Computed values

At the DFT-r2SCAN level, alpha-BeH2 shows a volume of the unit cell of 280.4 Å³ and a number of atoms in the cell of 36.
At the PBEsol+D3(BJ) level, AuAlS2 in P6_3/mmc shows a unit cell volume of 147.1 Å³ and a number of formula units Z of 2.
According to r2SCAN+D3(BJ)-ATM, Cs4BeSb2 in R-3m has a unit-cell volume (hexagonal axes) of 1045 Å³ and a number of formula units Z of 3.
According to r2SCAN-L, LaO2 in Fm-3m has a cell volume (12 atoms) of 188.8 Å³ and a volume per atom of 15.74 Å³.
At the rSCAN level, MoCuAl2 in P4/mmm shows a volume of the unit cell of 55.60 Å³ and a number of atoms in the cell of 4.
At the DFT-r2SCAN level, Ag4In in Pnma shows a cell volume (20 atoms) of 364.8 Å³.
According to DFT-r2SCAN, Sc2WRu3 in P-3m1 has a volume of the unit cell (6 atoms) of 93.78 Å³ and a volume per atom of 15.63 Å³.
At the DFT-PBEsol level, TiNi2Al in Fm-3m shows a conventional cell volume of 198.0 Å³ and a number of atoms in the cell of 16.
At the MS1 level, BaTeBr in Immm shows a unit-cell volume (Z = 4) of 488.9 Å³.
At the DFT-PBEsol level, CaZn2NSb in Pmmm shows a volume of the unit cell of 86.97 Å³ and a number of atoms in the cell of 5.
According to DFT-HSE06, PdAl in R-3m has a volume of the conventional unit cell (hexagonal axes) of 85.41 Å³, a number of formula units Z of 3 and a volume per atom of 14.23 Å³.
According to r2SCAN+rVV10, BaLa5Al2O2 in P4/mmm has a cell volume V (Z = 1) of 261.9 Å³ and a volume per atom of 26.19 Å³.